Computed values

HSE06 predicts that Al replacing Hg (4-fold site) in tetragonal Cs5Hg19 (I4/m) (1 of 19 replaced) has a density of states within about 0.4 eV of the Fermi level of 0.389 states/eV per atom. HSE12s predicts that orthorhombic Ti3Nb3Si4 (Amm2) has a density of states within about 0.4 eV of the Fermi level of 0.273 states/eV per atom. LDA gives Zn substituting for Ga (next to 1 N) in Ga2Al6N7P (P3m1) (12.5% Zn) a density of states within about 0.4 eV of the Fermi level of 0.056 states/eV per atom. optPBE-vdW gives Hf2VTiO8 (C222) a density of states within about 0.4 eV of the Fermi level of 0.292 states/eV per atom, a spin polarisation near the Fermi level of 93.42 % and a largest spin moment on one atom of 0.946 μB.